First-principles data

1. monoclinic Mo-Ru compound MoRu₆ (C2/m, no. 12), biaxially strained by -1.6% in the (001) plane: SevenNet-l3i5 (machine-learned potential) volume 14.0 Å³/atom
2. tetragonal Hf-Os-In compound Hf₂OsIn (P4/mmm, no. 123), using the Hf₂FeIn cell parameters: r²SCAN mean distance to the nearest neighbour 2.815 Å, mean distance from the Os site to its 8 nearest neighbours 2.741 Å
3. alpha-Al2O3 (R-3c), Y on Al's site next to Zn on Al's site: PBE0 binding energy (positive if they attract) (Y_Al(+1) + Zn_Al(+1) → Y_Al–Zn_Al(+2)) 0.18 eV, binding energy (positive if they attract) (Y_Al(0) + Zn_Al(+1) → Y_Al–Zn_Al(+1)) 0.48 eV, binding energy (positive if they attract) (Y_Al(0) + Zn_Al(0) → Y_Al–Zn_Al(0)) 0.34 eV, binding energy (positive if they attract) (Y_Al(0) + Zn_Al(-1) → Y_Al–Zn_Al(-1)) 0.08 eV
4. monoclinic AgGeTeO₆ (C2/c, no. 15): r²SCAN rms displacement at 298 K (Ag, a) 0.077 Å, rms displacement at 298 K (Ag, b) 0.085 Å, rms displacement at 298 K (Ag, c) 0.077 Å, rms displacement at 298 K (Ge, a) 0.064 Å, rms displacement at 298 K (Ge, b) 0.063 Å, rms displacement at 298 K (Ge, c) 0.080 Å
5. monoclinic InLi₄AsO₆ (C2, no. 5), Cr atom occupying a Li lattice site, at (0, 0.67, 0), Wyckoff 2a: r2SCAN with HSE06 band edges zero phonon line (hole capture at charge +1) 3.32 eV, relaxation energy (hole capture at charge +1) 1.29 eV, mean phonon energy (hole capture at charge +1) 66 meV, lower bound on the Huang Rhys factor (hole capture at charge +1) 19.7, classical barrier to nonradiative capture (hole capture at charge +1) 0.79 eV, emission peak if radiative (hole capture at charge +1) 2.02 eV
6. VCoNiRh (Pmmm): r²SCAN interband ε2 (3 eV) 24, interband ε2 (5 eV) 6.9
7. rhombohedral CBrAs (R3m, no. 160), biaxially strained by -1% in the (0001) plane: HSE06+BSE binding energy of the lowest direct exciton 2.593 eV, energy of the lowest bright exciton 3.308 eV
8. RbCdBr3 (Pnma): r2SCAN+rVV10 rms displacement along one axis at 0 K (Rb) 0.056 Å, rms displacement along one axis at 0 K (Cd) 0.047 Å, rms displacement along one axis at 0 K (Br) 0.052 Å